Computed values

[PBEsol] ordered InTe₀.₅S₀.₅ in Fmmm, No. 69: unit-cell volume (32 atoms) = 897.8 Å³
[HSE12] ZnZr3O in Pm-3m: unit cell volume = 85.51 Å³, number of formula units Z = 1
[r2SCAN+rVV10] InAlSe₂S in I4₁/amd, No. 141: volume of the conventional unit cell (Z = 16) = 1826 Å³
[LDA] Tl2InH3F6 in C2/m: unit cell volume = 429.1 Å³, number of formula units Z = 2, volume per atom = 17.88 Å³
[PBEsol] Cd₃ZnSe₄ in Pmm2, No. 25: cell volume V = 212.7 Å³, number of formula units Z = 1, volume per atom = 26.59 Å³
[PET-OMat-S (machine-learned potential)] Co2Cu3Ni3 in Pm: cell volume V = 89.16 Å³, number of formula units Z = 1
[PBEsol] Hf₄C₃N in Pm3̄m, No. 221: unit cell volume = 96.18 Å³, number of atoms in the cell = 8
[MS2] Sr₇Nb₂O₁₂ in R3̄, No. 148: volume of the conventional unit cell (hexagonal axes) = 1957 Å³, number of formula units Z = 6
[PBEsol] Ge₇Si in P3m1, No. 156: volume of the conventional unit cell = 186.1 Å³, number of formula units Z = 1, volume per atom = 23.26 Å³
[r2SCAN] Na₂Au₃TlAs₂ in R3̄m, No. 166: volume of the unit cell (hexagonal axes) = 566.6 Å³, number of atoms in the cell = 24, volume per atom = 23.61 Å³
[MACE-MPA-0 (machine-learned potential)] TiW₄ in Fmmm, No. 69: cell volume V (Z = 4) = 321.9 Å³, volume per atom = 16.09 Å³
[PET-OMat-S (machine-learned potential)] beta-MoGe2 in I4/mmm: volume of the conventional unit cell = 92.32 Å³, number of atoms in the cell = 6, volume per atom = 15.39 Å³